We ran PBE on Cs₂Zn₃ZrF₁₂ (#166) and found that its unit cell volume (hexagonal axes, 54 atoms) is 962.6 Å³.
We ran r²SCAN on PbCd₄Se₅ (#44) and found that its unit cell volume is 615.0 Å³, its number of formula units Z is 2 and its volume per atom is 30.75 Å³.
We ran PBEsol on CdSiBr₆ (#148) and found that its unit cell volume (hexagonal axes) is 633.0 Å³ and its number of formula units Z is 3.
When (OF₂)(PF₅) (#1) is calculated with r2SCAN+rVV10, the unit cell volume (Z = 1) is 121.0 Å³.
When CaLa₂Pd (#63) is calculated with r²SCAN, the conventional cell volume (Z = 4) is 520.5 Å³ and the volume per atom is 32.53 Å³.
We ran PET-OMat-S (machine-learned potential) on La₂Zn₃Ag₅ (#5) and found that its cell volume V is 440.9 Å³ and its number of atoms in the cell is 20.
We ran r²SCAN on Cd₂Zn₂S₃Se (#156) and found that its volume of the unit cell is 185.7 Å³ and its number of formula units Z is 1.
We ran r²SCAN on In3GaAs4 (Pmm2) and found that its cell volume is 215.7 Å³ and its number of atoms in the cell is 8.
When GdB2C (Pmma) is calculated with r²SCAN, the cell volume V (Z = 2) is 92.00 Å³ and the volume per atom is 11.50 Å³.
When MgTeO₄ (#65) is calculated with r2SCAN+rVV10, the conventional cell volume (Z = 2) is 132.0 Å³ and the volume per atom is 11.00 Å³.
When Ta7NbC4 (Pm) is calculated with PET-MAD-S 1.6 (machine-learned potential), the volume of the conventional unit cell (12 atoms) is 165.0 Å³.
We ran MACE-MPA-0 (machine-learned potential) on MgTi4O8 (R-3m) and found that its unit cell volume (hexagonal axes) is 452.6 Å³ and its number of atoms in the cell is 39.
When antiperovskite Ca₃SnO is calculated with r2SCAN0, the unit cell volume is 111.4 Å³ and the number of formula units Z is 1.
When Zr3In (Pm-3n) is calculated with r²SCAN, the unit-cell volume (8 atoms) is 179.9 Å³.
When GdOI (#59) is calculated with PBE, the cell volume V (Z = 2) is 186.0 Å³.
When zinc-blende aluminium arsenide is calculated with RPBE, the unit cell volume is 195.0 Å³ and the number of formula units Z is 4.